First-principles data

formula & symmetry & method & remark & result \\
\hline
AsP$_{2}$O$_{7}$ & P1, no. 1 & DFT-r2SCAN & signs depend on the cell's orientation & piezoelectric strain coefficient (d21) 0.0 pC/N; piezoelectric strain coefficient (d22) 0.2 pC/N; piezoelectric strain coefficient (d23) 0.7 pC/N; piezoelectric strain coefficient (d24) 7.1 pC/N; piezoelectric strain coefficient (d25) -3.3 pC/N; piezoelectric strain coefficient (d26) 2.6 pC/N \\
copper gallium aluminum selenide Cu$_{2}$GaAlSe$_{4}$ & I$\bar{4}$, no. 82 & DFT-r2SCAN & signs depend on the cell's orientation & piezoelectric strain coefficient (d14) -0.5 pC/N; piezoelectric strain coefficient (d15) 0.8 pC/N; piezoelectric strain coefficient (d31) 0.4 pC/N; piezoelectric strain coefficient (d36) -0.2 pC/N \\
triclinic bikitaite (LiAlSi$_{2}$O$_{6}$·H$_{2}$O) & - & DFT-r2SCAN & signs depend on the cell's orientation & piezoelectric strain coefficient (d21) -0.2 pC/N; piezoelectric strain coefficient (d22) 0.3 pC/N; piezoelectric strain coefficient (d23) -0.1 pC/N; piezoelectric strain coefficient (d24) 1.5 pC/N; piezoelectric strain coefficient (d25) 1.2 pC/N; piezoelectric strain coefficient (d26) -1.1 pC/N \\
TaSb$_{3}$O$_{8}$ & Pc, no. 7 & DFT-r2SCAN & signs depend on the cell's orientation & piezoelectric strain coefficient (d11) -0.7 pC/N; piezoelectric strain coefficient (d12) -0.4 pC/N; piezoelectric strain coefficient (d13) -0.2 pC/N; piezoelectric strain coefficient (d15) 11.3 pC/N; piezoelectric strain coefficient (d24) -10.0 pC/N; piezoelectric strain coefficient (d26) 2.8 pC/N \\
BaCu$_{2}$GeSe$_{4}$ & P3$_{1}$21, no. 152 & r2SCAN+rVV10 and r2SCAN & signs depend on the cell's orientation & piezoelectric strain coefficient (d11) 0.7 pC/N; piezoelectric strain coefficient (d14) -0.9 pC/N \\
MnGa$_{2}$TeSe$_{3}$ & P1, no. 1 & r2SCAN+rVV10 and PBEsol+U & signs depend on the cell's orientation & piezoelectric strain coefficient (d11) 1.3 pC/N; piezoelectric strain coefficient (d12) -0.7 pC/N; piezoelectric strain coefficient (d13) -0.5 pC/N; piezoelectric strain coefficient (d14) -1.5 pC/N; piezoelectric strain coefficient (d15) -0.8 pC/N; piezoelectric strain coefficient (d16) -0.1 pC/N \\
BaAl2O(BO3)2 & R32 & DFT-r2SCAN & signs depend on the cell's orientation & piezoelectric strain coefficient (d11) -2.7 pC/N; piezoelectric strain coefficient (d14) 11.7 pC/N \\
Nb4VO12 & P1 & r2SCAN+U and HSE06 & signs depend on the cell's orientation & piezoelectric strain coefficient (d31) 3.2 pC/N; piezoelectric strain coefficient (d32) 7.9 pC/N; piezoelectric strain coefficient (d33) -9.9 pC/N; piezoelectric strain coefficient (d34) -23.7 pC/N; piezoelectric strain coefficient (d35) 4.1 pC/N; piezoelectric strain coefficient (d36) -6.8 pC/N \\